Crystal	Symmetry	Theory	Result
ScCoP	Pnma	DFT-PBEsol	volume of the conventional unit cell 158.6 Å³; number of formula units Z 4
W2SSe3	P3m1	DFT (LDA)	volume of the conventional unit cell 113.9 Å³; number of formula units Z 1; volume per atom 18.98 Å³
CdPdNiIn	F-43m	LAK	volume of the conventional unit cell 279.1 Å³; number of formula units Z 4; volume per atom 17.45 Å³
ZrAl₅C₆	C2/m	SevenNet-l3i5 (machine-learned potential)	volume of the conventional unit cell (Z = 2) 253.9 Å³